First-principles data

| Compound | Space group | Case | Theory | Remark | Result |
|---|---|---|---|---|---|
| Ca3Mg2Sb4 (calcium magnesium antimonide) | C2/m | - | r2SCAN+rVV10 | - | EFG tensor eigenvalue V_zz for Mg 0.40 ×10²¹ V/m²; EFG asymmetry parameter η at the Mg site 0.04; Mg quadrupolar coupling magnitude 1.94 MHz; highest nuclear quadrupole resonance frequency of magnesium 0.582 MHz |
| MgTaOs2 | Fm-3m | (331) surface | r2SCAN meta-GGA | - | electron work function 4.24 eV |
| TiAg3 intermetallic | P63/mmc | - | HSE03 | - | magnetization M 0.50 Bohr magnetons per atom |
| FeCo2Sb (iron cobalt antimonide) | I4/mmm | -1.5% biaxial (001) strain at constant perpendicular cell length | PBEsol+DMFT | - | largest persistent d-electron local moment in the paramagnet 2.315 Bohr magnetons; largest instantaneous d-shell magnetic moment 2.564 Bohr magnetons |
| LiAgAl2Te4 (lithium silver aluminum telluride) | I-4 | - | HSEsol | - | lowest q = 0 optical phonon frequency ν_opt (minus sign if imaginary) 41.49 cm-1 |
| TaMnIrGa intermetallic | F-43m | - | r2SCAN meta-GGA | - | distance to the convex hull 75 meV per atom; cohesive energy (E_coh) 5.70 eV per atom; D_calc 14.67 g/cm3; formation energy per atom including spin-orbit coupling -0.417 eV per atom |
| melt-quenched amorphous O60Y40 | - | C(i), site-averaged, E_F at VBM, referenced to graphite | r2SCAN meta-GGA | the same calculation in HSE06 failed its lab check; a learned potential made the glass | ΔE_f (charge state -2) 9.57 eV; ΔE_f (charge state -3) 12.90 eV; ΔE_f (charge state -4) 16.03 eV |
| BaSrMgAs2 (barium strontium magnesium arsenide) | Cmc21 | - | r2SCAN+rVV10 and r2SCAN | - | stiffness matrix element C11 81.8 GPa; stiffness matrix element C12 15.9 GPa; stiffness matrix element C13 27.8 GPa; stiffness matrix element C22 54.3 GPa; stiffness matrix element C23 34.0 GPa; stiffness matrix element C33 70.3 GPa |
| Sc3Ir2Pt intermetallic | P4/mmm | - | r2SCAN meta-GGA | - | interband part of Im ε(ω) at a photon energy of 0.5 eV 62; interband part of Im ε(ω) at a photon energy of 0.75 eV 61; interband part of Im ε(ω) at a photon energy of 1 eV 41; interband part of Im ε(ω) at a photon energy of 1.25 eV 31; interband part of Im ε(ω) at a photon energy of 1.5 eV 19; interband part of Im ε(ω) at a photon energy of 2 eV 9.6 |
| ZnNi2F6 (zinc nickel fluoride) | P42/mnm | - | r2SCAN+U | - | bulk modulus 122 GPa |
| LiLa2Rh4As3 (lithium lanthanum rhodium arsenide) | P-4m2 | - | r2SCAN meta-GGA | - | interband part of Im ε(ω) at a photon energy of 0.5 eV 34; interband part of Im ε(ω) at a photon energy of 0.75 eV 35; interband part of Im ε(ω) at a photon energy of 1 eV 32; interband part of Im ε(ω) at a photon energy of 1.25 eV 28; interband part of Im ε(ω) at a photon energy of 1.5 eV 21; interband part of Im ε(ω) at a photon energy of 2 eV 16 |
| stannite-type Cu2ZnSnS4(101) surface | - | terminated by half a plane of Zn, with S beneath, from the bulk band edges | r2SCAN meta-GGA | - | surface electron affinity (EA) 4.73 eV |
| CuAlCOCl4 | P-1 | - | r2SCAN+rVV10 | - | stiffness matrix element C24 0.4 GPa; stiffness matrix element C25 -0.4 GPa; stiffness matrix element C26 2.2 GPa; stiffness matrix element C34 -0.3 GPa; stiffness matrix element C35 0.5 GPa; stiffness matrix element C36 0.8 GPa |
| ScAlN2(100) [wurtzite (11-20)] with a NiSb2(010) overlayer | - | - | r2SCAN+rVV10 | this method failed a lab check: work of separation | ideal work of separation (W_sep) 1.02 J/m^2 |
| HgCdBe3Se5 | Cc | - | r2SCAN+rVV10 | - | volume 21.0 Å³/atom |
| FeAlF6 (iron aluminum fluoride) | R-3 | - | r2SCAN+SOC | - | magneto-crystalline anisotropy energy density K_MCA -0.17 MJ/m³; MAE -0.10 meV per magnetic atom |
| SrTbCuSe3 (strontium terbium copper selenide) | Cmcm | - | r2SCAN meta-GGA | 4f levels left out | calculated band gap E_g 1.33 eV |
| LiN | Pnma | - | r2SCAN, quasi-harmonic to first order | - | r2SCAN-calculated average linear thermal expansivity at T = 300 K 25.0 10⁻⁶/K; mode-averaged Grüneisen parameter at 300 K calculated with the r²SCAN functional 1.37; isochoric temperature derivative of pressure at 300 K from r2SCAN 4.76 MPa/K |
| BiSO3F | P21/m | - | G0W0+BSE | - | index of refraction n at a wavelength of 589 nm accounting for electron-hole attraction 1.937 |
| ZrNb2C2 | Immm | - | r2SCAN meta-GGA | - | average on-site force constant of Zr 218 N/m; average on-site force constant of Nb 298 N/m; average on-site force constant of C 247 N/m |
| RuOF2 | P21 | - | HSE06 hybrid DFT | - | calculated smallest direct band-gap energy E_g,dir 1.75 eV |
| NpAm4O10 (neptunium americium oxide) | I4/mmm | - | r2SCAN meta-GGA | - | imaginary dielectric function ε_2(633 nm) 1.4 |
| Y2(CN2)3 | C2/m | excess electron self-trapped as a small polaron | r2SCAN meta-GGA | no self-trapped carrier was found | self-trapping energy 0.00 eV |
| Cd4Be3Si3O12Se | P-43n | - | r2SCAN meta-GGA | - | EFG tensor eigenvalue V_zz for Cd -2.81 ×10²¹ V/m²; EFG asymmetry parameter η at the Cd site 0.00; EFG tensor eigenvalue V_zz for Be -0.015 ×10²¹ V/m²; EFG asymmetry parameter η at the Be site 0.00; Be quadrupolar coupling magnitude 0.019 MHz; highest nuclear quadrupole resonance frequency of beryllium 0.009 MHz |
| Mg5In intermetallic | Amm2 | (100) surface plane, 9.7 Å thin film | HSE06 hybrid DFT | doubtful | DOS within ~0.2 eV of E_F 0.379 states/eV per atom |
| Gd2SiO5 | P21/c | - | r2SCAN meta-GGA | - | average Gd vibrational frequency ω_av 135 cm-1; average Si vibrational frequency ω_av 596 cm-1; average O vibrational frequency ω_av 454 cm-1 |
| Si2N2O | - | P interstitial migration, orthorhombic, q=+1 | r2SCAN meta-GGA | this method missed its lab check | migration energy E_m parallel to [0 0 1] 0.94 eV |
| MnH2CPO6 | C2/m | - | r2SCAN+U shifted to the HSE06 gap | - | direct absorption onset at α = 1 μm⁻¹ 4.56 eV; calculated energy difference ΔE (absorption onset minus band gap) 0.03 eV; direct absorption onset at α = 10 μm⁻¹ 6.07 eV; direct absorption coefficient at 589 nm 0.00 per μm; ideal solar cell efficiency for a 0.5 μm thick absorber with direct absorption only 0.0 % |
| CaVO3 (calcium vanadium oxide) | C2/m | (110) surface plane, terminated by half a plane of O, with Ca beneath | r2SCAN meta-GGA | - | electron work function 2.84 eV |
| VNi2Pd | I4/mmm | - | r2SCAN meta-GGA | - | ⟨μ_spin(V)⟩ including induced moments 0.52 Bohr magnetons |
| In4Se3 (indium selenide) | Pnma | - | r2SCAN meta-GGA | - | D_calc 5.19 g/cm3; cohesive energy (E_coh) 2.99 eV per atom |
| Ga2B2AsSb3 | R3m | - | DFT (PBEsol) | - | formation energy from the elements 0.19 eV per atom |